Computed values

Ruddlesden-Popper Ca4Ti3O10; r2SCAN; free path beyond which half of the heat is carried at 300 K by the Boltzmann equation in r2SCAN 3.3 nm; share of the heat-carrying phonons' scattering that is by four-phonon collisions at 300 K by the Boltzmann equation in r2SCAN 14.4 %
Ca4Fe9O17 (C2); r2SCAN+rVV10; free path beyond which half of the heat is carried at 300 K by the Boltzmann equation in r2SCAN 39.3 nm; share of the heat-carrying phonons' scattering that is by four-phonon collisions at 300 K by the Boltzmann equation in r2SCAN 5.1 %
Li2VF6 (P42/mnm); r2SCAN; free path beyond which half of the heat is carried at 300 K by the Boltzmann equation in r2SCAN 5.6 nm; share of the heat-carrying phonons' scattering that is by four-phonon collisions at 300 K by the Boltzmann equation in r2SCAN 13.2 %
ordered W0.875Mo0.125Se2 (P-6m2); r2SCAN+rVV10; free path beyond which half of the heat is carried at 300 K by the Boltzmann equation in r2SCAN 180.9 nm; mean lattice thermal conductivity with one isotope of each element at 300 K by the Boltzmann equation in r2SCAN 34.14 W/(m K); share of the heat-carrying phonons' scattering that is by four-phonon collisions at 300 K by the Boltzmann equation in r2SCAN 2.0 %
Mg2Ga2S5 (P-3m1); r2SCAN+rVV10; free path beyond which half of the heat is carried at 300 K by the Boltzmann equation in r2SCAN 42.7 nm; share of the heat-carrying phonons' scattering that is by four-phonon collisions at 300 K by the Boltzmann equation in r2SCAN 7.0 %
Cu3InTe4 (P-4m2); r2SCAN+rVV10; free path beyond which half of the heat is carried at 300 K by the Boltzmann equation in r2SCAN 57.9 nm; share of the heat-carrying phonons' scattering that is by four-phonon collisions at 300 K by the Boltzmann equation in r2SCAN 24.2 %
NaGd4S5 (Immm); r2SCAN; free path beyond which half of the heat is carried at 300 K by the Boltzmann equation in r2SCAN 170.5 nm; share of the heat-carrying phonons' scattering that is by four-phonon collisions at 300 K by the Boltzmann equation in r2SCAN 14.0 %
Zr2N2Po (P63/mmc); r2SCAN; free path beyond which half of the heat is carried at 300 K by the Boltzmann equation in r2SCAN 34.2 nm; share of the heat-carrying phonons' scattering that is by four-phonon collisions at 300 K by the Boltzmann equation in r2SCAN 4.4 %
Sc3GeN2 (P63/mmc); r2SCAN; free path beyond which half of the heat is carried at 300 K by the Boltzmann equation in r2SCAN 40.8 nm; share of the heat-carrying phonons' scattering that is by four-phonon collisions at 300 K by the Boltzmann equation in r2SCAN 13.4 %
Ga5As3Te3 (Pmm2); r2SCAN; free path beyond which half of the heat is carried at 300 K by the Boltzmann equation in r2SCAN 44.8 nm; share of the heat-carrying phonons' scattering that is by four-phonon collisions at 300 K by the Boltzmann equation in r2SCAN 13.0 %